Simulation summary

compound; symmetry; case; theory; remark; result
ZrRhCoTe6; P-31m; -; r²SCAN+rVV10; -; computed energy band gap 0.00 eV
Sn2Ag2La; P4/nmm; -; DFT (r2SCAN); -; computed electronic band gap Eg with SOC included 0.00 eV
NiTiHf; Cmcm; -; DFT (r2SCAN); -; "Fermi-level DOS including spin-orbit effects 0.73 per eV per atom; cohesive energy with SOC 5.34 eV atom⁻¹"
Mn2Fe3Cr(PO4)6; P1; -; r²SCAN+U; -; me* 10.00 m_e
Sr5Ba7; C2/m; -; DFT (r2SCAN); -; "cohesion energy 1.93 eV atom⁻¹; calculated density 3.19 g/cc"
amorphous O0.6667Hf0.3333; -; Si_Hf, mean over sites; hybrid DFT (HSE06); "this method failed its lab check; a learned potential made the glass"; "charge-state transition level (0/+) referenced to the VBM 0.94 eV; charge-state transition level (0/+) under the CBM 4.67 eV; charge-state transition level (2−/0) referenced to the VBM 4.71 eV; charge-state transition level (2−/0) under the CBM 0.90 eV"
Al2CaO4; P21/m; P_O (site 2 of 4), 12.5% P; hybrid DFT (HSE06); doubtful; "total spin moment per cell 0.333 μB; largest on-site spin moment 0.115 μB"
Ga6Au3Ba2; P-62m; -; DFT (r2SCAN); -; density of electronic states at εF 0.47 per eV per atom
SnAg3Te3; R-3; -; hybrid DFT (HSE06); -; atomic volume 27.8 Å3/atom
Ni2PtPdGe2; P4mm; -; DFT (r2SCAN); -; "lattice parameter along the a axis 3.626 angstrom; unit cell dimension c 6.178 angstrom; calculated density 11.53 g/cc; average distance from each atom to its closest neighbor 2.391 angstrom"
VAlAsO6; P42nm; -; r²SCAN+U and HSE06; -; static relative permittivity 20.8
AcGeIrO6; P-31c; -; DFT (r2SCAN); -; me* 38.00 m_e